DFT results

| Compound | Symmetry | Method | Remark | Result |
|---|---|---|---|---|
| orthorhombic BaSrPd$_4$As$_4$ | Cmmm | PET-OMat-S (machine-learned potential) | - | volume of the unit cell (20 atoms) 421.1 Å³; volume per atom 21.05 Å³ |
| Ga2Te5 | I4/m | PET-OMat-S (machine-learned potential) | - | volume of the unit cell (14 atoms) 475.4 Å³; volume per atom 33.95 Å³ |
| CuCo(CO3)2 | P21/c | r2SCAN | - | volume of the unit cell (20 atoms) 185.4 Å³ |
| HfCu2Zn | Fm-3m | r2SCAN | - | volume of the unit cell 229.0 Å³; number of atoms in the cell 16 |
| Ba6Al4(B6O13)(B6O14)(BO3)2 | P-1 | PBEsol | - | volume of the unit cell 1419 Å³; number of atoms in the cell 114 |
| YScInN3 | P3m1 | r2SCAN | - | volume of the unit cell 77.15 Å³; number of formula units Z 1 |
| hexagonal As$_{15}$NF$_{80}$ | P$\bar{6}$m2 | rev-vdW-DF2 | - | volume of the unit cell (96 atoms) 1441 Å³; volume per atom 15.01 Å³ |
| orthorhombic Ta$_5$Ru$_3$ | Cmmm | PBEsol | - | volume of the unit cell 254.2 Å³; number of formula units Z 2; volume per atom 15.89 Å³ |
| orthorhombic BaAgPuSe$_3$ | Cmcm | r2SCAN+rVV10 | - | volume of the unit cell (24 atoms) 658.1 Å³ |
| monoclinic Ta$_2$SiGe$_3$ | C2 | r2SCAN | - | volume of the unit cell (12 atoms) 190.0 Å³ |
| monoclinic Zr$_2$N$_2$ICl | P2/m | r2SCAN+rVV10 | - | volume of the unit cell (12 atoms) 232.0 Å³ |
| rhombohedral Ga$_5$P$_2$As$_3$ | R3m | PET-OMat-S (machine-learned potential) | - | volume of the unit cell (hexagonal axes, 30 atoms) 678.1 Å³; volume per atom 22.60 Å³ |
| tetragonal VW$_2$ | I4/mmm | BEEF-vdW | - | volume of the unit cell 91.21 Å³; number of formula units Z 2 |
| trigonal Co$_3$Al | P$\bar{3}$m1 | EAM (force field) | not the ground state | volume of the unit cell 48.64 Å³; number of atoms in the cell 4; volume per atom 12.16 Å³ |
| orthorhombic GeSi$_3$O$_8$ | Cmmm | vdW-DF2 | - | volume of the unit cell 211.1 Å³; number of formula units Z 2; volume per atom 8.794 Å³ |
| trigonal MgZnSe$_2$ | P3m1 | MACE-MPA-0 (machine-learned potential) | - | volume of the unit cell 102.1 Å³; number of formula units Z 1; volume per atom 25.53 Å³ |
| orthorhombic WMoRu$_3$Ag$_3$ | Amm2 | r2SCAN+SOC | - | volume of the unit cell (16 atoms) 246.4 Å³ |
| Mg4CuO5 | I4/m | r2SCAN | - | volume of the unit cell 185.1 Å³; number of atoms in the cell 20 |
| monoclinic Ge$_5$Sn | P2/m | PBEsol | - | volume of the unit cell 297.6 Å³; number of atoms in the cell 12 |
| wurtzite ZnSe | P63mc | r2SCAN+D3(BJ) | - | volume of the unit cell 88.99 Å³; number of formula units Z 2; volume per atom 22.25 Å³ |
| monoclinic Cs$_3$Fe$_2$Cl$_8$ | C2/m | r2SCAN+U+rVV10 | - | volume of the unit cell 833.3 Å³; number of formula units Z 2 |
| tetragonal InGaAsSb | P4mm | MACE-MPA-0 (machine-learned potential) | - | volume of the unit cell 107.0 Å³; number of atoms in the cell 4 |
| hexagonal PbO | P6$_3$/mmc | PBEsol | - | volume of the unit cell 69.83 Å³; number of formula units Z 2; volume per atom 17.46 Å³ |
| rhombohedral HgMgSeTe | R3m | AM05 | - | volume of the unit cell (hexagonal axes, 12 atoms) 371.1 Å³ |
| orthorhombic Cr$_2$Pt$_2$AgAu$_3$ | Fmmm | BEEF-vdW | - | volume of the unit cell (32 atoms) 544.5 Å³ |
| orthorhombic NiSbO$_4$ | Imma | r2SCAN+U | - | volume of the unit cell 298.6 Å³; number of atoms in the cell 24 |
| tetragonal Fe$_3$GaZn$_2$ | P4/mmm | PBEsol | - | volume of the unit cell (Z = 1) 72.34 Å³ |
| BiAlSe3 | R3m | rVV10 | - | volume of the unit cell (hexagonal axes, Z = 3) 388.1 Å³ |
| CsH2N | P21/m | r2SCAN | - | volume of the unit cell 142.5 Å³; number of atoms in the cell 8; volume per atom 17.81 Å³ |
| monoclinic BaCdCu$_4$O$_6$ | C2/m | OFR2 | - | volume of the unit cell 315.6 Å³; number of atoms in the cell 24; volume per atom 13.15 Å³ |
| tetragonal SiSe$_2$ | P4$_2$/mnm | WC | - | volume of the unit cell (Z = 2) 126.0 Å³ |
| rhombohedral MoCoMn<sub>2</sub>O<sub>6</sub> | R3 | PBE+U | - | volume of the unit cell (hexagonal axes) 344.1 Å³; number of atoms in the cell 30; volume per atom 11.47 Å³ |